Formula & Space group & lab value & Functional & Remark & Heat of formation [eV per atom] \\
\hline
rhombohedral LaAlGa₂O₆ & R3̄, #148 & - & r2SCAN+D3(BJ)-ATM & - & -2.79 \\
tetragonal Cs₂PbCl₂At₂ & I4/mmm, #139 & - & SCAN & - & -1.65 \\
TaNi2Si2 & I4/mmm & - & mBEEF & - & -0.46 \\
Er3CuSiS7 & P63 & - & r2SCAN & - & -1.75 \\
hexagonal Ti₃PbC₂ & P6₃/mmc, #194 & - & r2SCAN & - & -0.81 \\
monoclinic Sm₄NBr₂Cl₃ & C2/m, #12 & - & r2SCAN+rVV10 & - & -2.12 \\
monoclinic MgSnBr₄ & P2/m, #10 & - & r2SCAN+rVV10 & - & -1.22 \\
MgCu2O3 & Pmmn & - & PBEsol & - & -1.32 \\
TlAgBiBr5 & C2/c & - & r2SCAN+rVV10 & - & -0.72 \\
monoclinic Ca₄Co₄BCSi₂ & C2/m, #12 & - & PBEsol & - & -0.32 \\
tetragonal Ca₄SiP & I4₁/amd, #141 & - & r2SCAN & - & -0.82 \\
monoclinic Cs₂Rb₃IO₆ & C2/m, #12 & - & r2SCAN & - & -1.29 \\
cubic TiAuAl & F4̄3m, #216 & - & MS2 & - & -0.46 \\
β-strontium orthosilicate & - & formation enthalpy -2329 kJ/mol, or -3.448 eV/atom (monoclinic) & r2SCAN+D3(BJ) & doubtful: it includes the strain energy of another functional's geometry & -3.36 \\
tetragonal LiPd₅Tl₂ & I4/mmm, #139 & - & r2SCAN & - & -0.33 \\
La2Au4Al3Ge & P-4m2 & - & r2SCAN & - & -0.77 \\
Cu3TaS4 & I-42m & - & HSE06 & - & -0.66 \\
AuSbTe & P-1 & - & r2SCAN+rVV10 & - & -0.11 \\
monoclinic Ti₂S₃ (titanium(III) sulfide) & Cc, #9 & - & r2SCAN & - & -1.64 \\
triclinic ordered ReTe₁.₅S₀.₅ & P1̄, #2 & - & r2SCAN+rVV10 & - & -0.27 \\
orthorhombic ZrCrSi & Pnma, #62 & - & r2SCAN & - & -0.63 \\
rhombohedral EuPaN₂ & R3̄m, #166 & - & r2SCAN & - & -1.68 \\
trigonal CrSeBr (chromium selenide bromide) & P3m1, #156 & - & r2SCAN+rVV10 & - & -0.95 \\
La4AgAl & P4/mmm & - & r2SCAN & - & -0.22 \\
Na3NpI7 & Cm & - & r2SCAN+rVV10 & - & -1.25 \\
trigonal Co₂In₂Si₃ & P3̄m1, #164 & - & r2SCAN & - & -0.26 \\
cubic GdRhTe & F4̄3m, #216 & - & r2SCAN & - & -1.21 \\
CrPdP & P-62m & - & r2SCAN & - & -0.50 \\
monoclinic Au₄Cu₂Zn₃ & C2/m, #12 & - & r2SCAN+SOC & doubtful: it includes the strain energy of another functional's geometry & -0.16 \\
YRuPO & P4/nmm & - & HSE06 & doubtful: it includes the strain energy of another functional's geometry & -2.22 \\
tetragonal YbMn₂Si₂ & I4/mmm, #139 & - & r2SCAN & - & -0.57 \\
orthorhombic MgFeTi₄O₁₀ & Amm2, #38 & - & r2SCAN+U & - & -3.06 \\